DFT results

## Ho2MgGe2 (P4/mbm)
DFT (r2SCAN) results
atomic volume: 21.8 Å3/atom

## BNH5Br (Cmc21), same cell size and shape as BNH5Cl
rev-vdW-DF2 results
energy at which optical absorption first reaches 10 per micrometre: 5.807 eV
589 nm reflectivity: 8.958 %
real part of the complex refractive index at 589 nm: 1.854
extinction coefficient at 589 nm: 0.000
real part of the complex refractive index at 193 nm: 2.365
extinction coefficient at 193 nm: 0.323

## In2SnGeGa2Se6 (Amm2)
DFT (PBEsol) results
average DOS within approximately ±0.4 eV of the Fermi level: 0.379 states/eV per atom

## NiRhSn2 (Pnnm)
DFT (r2SCAN) results
width of the hyperbolic region: 0.00 eV
mean interband ε″ (800–2500 nm): 30

## Fe2P-type Mn2P (P-62m)
r2SCAN + spin-orbit coupling results
magnetocrystalline anisotropy constant: 0.20 MJ/m³
MAE: 0.023 meV per magnetic atom
μ₀H_a: 0.39 T
κ (magnetic hardness): 0.39
theoretical maximum energy product: 279 kJ/m³
magnetization due to electron spin: 1.28 T

## Ca-Pd-Sn compound Ca3Pd4Sn4 (I-43m)
DFT (r2SCAN) results
density of states at the Fermi level with spin-orbit coupling: 0.50 per eV per atom

## Ir-Be-Al compound IrBe2Al (Fm-3m), (331) face
DFT (PBEsol) results
vacuum work function: 4.57 eV

## K2AgVS4 (Fddd)
r2SCAN+rVV10 results
K-site V_zz: 0.83 ×10²¹ V/m²
EFG asymmetry (K): 0.32
K quadrupolar coupling constant C_Q (absolute value): 1.20 MHz
maximum potassium nuclear quadrupole resonance (NQR) frequency: 0.612 MHz
Ag-site V_zz: -5.62 ×10²¹ V/m²
EFG asymmetry (Ag): 0.21

## Ba-Sr-In compound Ba4SrIn2 (R-3m)
DFT (r2SCAN) results
d ln M/d ln V: 0.25
bulk modulus of elasticity: 16.9 GPa

## hexagonal BiRb3 (P63/mmc)
HSE06 + spin-orbit coupling results
thermoelectric power of the undoped crystal at 300 K with density-of-states scattering: -15 uV/K
thermoelectric power of the undoped crystal at 600 K with density-of-states scattering: -20 uV/K
thermoelectric power of the undoped crystal at 900 K with density-of-states scattering: -21 uV/K

## Sn2AsSe (R-3m)
r2SCAN+rVV10 results
ρλ along the worst axis: 12.5 ×10⁻¹⁶ Ω m²

## BiSnSbO6 (P312), Ni on Sn's site, in the growth that favours it most
r2SCAN with HSE06 band edges results
remark: further charges may be stable
midgap formation energy: 0.18 eV

## lithium beryllium titanium fluoride LiBeTiF7 (R3)
DFT (r2SCAN) results
E_f: -3.51 eV/atom

## MnPt3Cu (Cmcm)
AM05 results
remark: not the ground state
total magnetic moment per atom: 0.77 Bohr magnetons per atom

## Rb4TlZr7Ti4Nb7O42 (P1), (100) surface
DFT (r2SCAN) results
remark: may be polar
surface energy σ: 0.31 J/m^2

## GaLi4SbO6 (C2)
DFT (r2SCAN) results
distance to the convex hull: 0.0 meV per atom
E_coh per atom: 4.49 eV/atom
density: 4.77 g/cm³
ΔE_f with SOC: -2.090 eV/atom

## Fm-3m LiF(100) on F-43m InP(110)
r2SCAN+rVV10 with HSE06 band edges results
valence band offset (LiF relative to InP): -5.00 eV
conduction band offset (LiF relative to InP): 5.46 eV

## SrBr2·H2O (Pnma)
hybrid DFT (HSE06) results
calculated bandgap: 5.52 eV

## silver(II) fluoride (AgF2) (Cmce)
r2SCAN+rVV10 results
AFM–PM transition temperature T_N: 132 K
mean-field transition temperature T_MF: 258 K
paramagnetic Curie temperature θ_p: -284 K
total magnon bandwidth W_mag: 195 meV
maximum spin wave speed c_max: 66 km s⁻¹
lowest magnon velocity: 12 km s⁻¹
experimental value: AgF2 (orthorhombic, Pbca): Néel temperature 163 K

## Sc-Mg compound Sc3Mg (Immm)
DFT (r2SCAN) results
width of the hyperbolic region: 0.00 eV
mean interband ε″ (800–2500 nm): 30

## Zr-Ir-Ni compound ZrIr2Ni (P4/mmm)
hybrid DFT (HSE06) results
θ_D from elastic constants: 409.9 K

## Ag-Zn-Ga compound Ag2Zn5Ga5 (C2/m)
DFT (r2SCAN) results
atomic volume: 16.6 Å3/atom

## TlReOCl4 (C2/m)
r2SCAN+rVV10 results
absolute local spin moment on Re including SOC: 0.66 μB

## YBO2Se (Cmc21), selenium monovacancy (V_Se)
r2SCAN with HSE06 band edges results
remark: further charges may be stable
charge-state transition level (+/2+) referenced to the VBM: 1.54 eV
charge-state transition level (+/2+) under the CBM: 1.74 eV
charge-state transition level (0/+) referenced to the VBM: 2.47 eV
charge-state transition level (0/+) under the CBM: 0.81 eV

## PdAgSn2 (P-3m1)
DFT (r2SCAN) results
average net Bader charge per Pd atom: -0.72 e
average net Bader charge per Ag atom: -0.24 e
average net Bader charge per Sn atom: 0.48 e

## titanium molybdenum boride TiMoB (Cmcm)
DFT (r2SCAN) results
distance between nearest boron atoms: 1.81 angstrom
Ti–B nearest-neighbor distance: 2.36 angstrom
Mo–B nearest-neighbor distance: 2.50 angstrom

## monoclinic hafnium oxide (P21/c), lithium–lanthanum defect pair (Li_i–La_Hf)
hybrid DFT (HSE06) results
charge-state transition level (+/2+) referenced to the VBM: 0.17 eV
charge-state transition level (+/2+) under the CBM: 5.52 eV
charge-state transition level (0/+) referenced to the VBM: 0.62 eV
charge-state transition level (0/+) under the CBM: 5.06 eV

## Ru2Mo2V3TiN4 (C2)
optPBE-vdW results
E_f: -0.58 eV/atom

## Mg-Pd-Au compound Mg2Pd3Au3 (Pmmm)
DFT (r2SCAN) results
Pd 4d PDOS at E_F (states/eV/Pd atom): 0.13
Au 5d PDOS at E_F (states/eV/Au atom): 0.036

## calcium nickel boride CaNi2B (P6222)
DFT (r2SCAN) results
reflectance at 450 nm: 53 %
reflectance at 550 nm: 58 %
reflectance at 633 nm: 60 %
reflectance at 650 nm: 61 %

## SrCuSi (P63/mmc)
DFT (PBEsol) results
calculated bandgap: 0.00 eV

## Ni-Cu-Zn compound Ni2CuZn4 (I4/mmm)
hybrid DFT (HSE06) results
lowest q = 0 optical phonon frequency ν_opt (minus sign if imaginary): 48.32 cm^-1